DFT results

With r2SCAN+rVV10, we obtain for RbInSnBr6 in P312, No. 149 an energy above hull of 53 meV/atom, a cohesive energy of 2.90 eV/atom, a density of 3.95 g/cm³ and a formation energy with spin-orbit coupling of -1.137 eV/atom.

With r2SCAN, we obtain for Y3Cu2CmO8 in P4mm, No. 99 a formation energy with spin-orbit coupling of -2.893 eV/atom and a states at Fermi level with spin-orbit coupling of 0.21 per eV per atom.

With r2SCAN and r2SCAN+rVV10, we obtain for AgZnInTe3 in Cm an electronic permittivity of 9.14, an ionic permittivity of 2.51, a refractive index of 3.02, a birefringence of 0.037, a reflectance below the gap of 0.253 and an electronic polarisability of 33.1 Å³ per formula unit.

With r2SCAN with spin–orbit coupling, we obtain for p-type transport in CsAs3O8 in C2/c, No. 15 a Seebeck coefficient at 600 K (doping 1e+18 per cm³) of 709 μV/K, a Seebeck coefficient at 600 K (doping 1e+19 per cm³) of 511 μV/K, a Seebeck coefficient at 600 K (doping 1e+20 per cm³) of 313 μV/K and a Seebeck coefficient at 600 K (doping 1e+21 per cm³) of 118 μV/K.

With optB86b-vdW, we obtain for hexagonal Mn5Si3 a net magnetic moment of 0.17 μB per atom.

Calculations on DyPd2Sn in Fm-3m with r2SCAN yield a resistivity at 300 K of 87.0 μΩ cm.

Calculations on the rhombohedral Al2O3(01-12)/rhombohedral SrCN2(11-20) interface with r2SCAN+rVV10 with HSE06 band edges yield a valence offset (film less substrate) of -1.48 eV and a conduction offset (film less substrate) of 2.31 eV.

With HSE06, we obtain for the S vacancy (V_S) in SrAgSF in P4/nmm, No. 129 (remark: further charges may be stable; The perfect crystal gains by a distortion that a defect or a carrier set off in another calculation, so it is probably unstable at 0 K, and these numbers are for the undistorted form) a transition level above valence band (+2/+1) of 0.95 eV, a transition level below conduction band (+2/+1) of 1.37 eV, a transition level above valence band (+1/0) of 0.98 eV and a transition level below conduction band (+1/0) of 1.34 eV.

Calculations on Zr2WSi2 in P4/mbm, No. 127 with PET-OMat-S (machine-learned potential) yield a shear modulus (Hill average) of 114.9 GPa, a Young's modulus (Hill average) of 279.5 GPa, an elastic constant C11 of 332.4 GPa, an elastic constant C12 of 105.6 GPa, an elastic constant C13 of 92.29 GPa and an elastic constant C33 of 250.4 GPa.

Calculations on LaIn3Bi2(001) in C2/c, No. 15 (film thickness 9.2 Å) with optPBE-vdW (remark: doubtful: it includes the strain energy of another functional's geometry) yield a surface energy of 0.38 J/m².

With r2SCAN, we obtain for Ti3V3N in Fd-3m, No. 227 an electrons per atom (filled shells, Ti 3d) of 2.8, a band centre from the Fermi level (filled shells, Ti 3d) of -1.49 eV, an electrons per atom (filled shells, V 3d) of 4.0, a band centre from the Fermi level (filled shells, V 3d) of -1.23 eV, an electrons per atom (filled shells, N 2p) of 4.2 and a band centre from the Fermi level (filled shells, N 2p) of -4.70 eV.

Calculations on CoGeSe in P21 with r2SCAN yield an elastic constant (C44) of 87.1 GPa, an elastic constant (C55) of 76.1 GPa, an elastic constant (C66) of 104 GPa, an elastic constant (C15) of 11.9 GPa, an elastic constant (C25) of -12.7 GPa and an elastic constant (C35) of -30.6 GPa.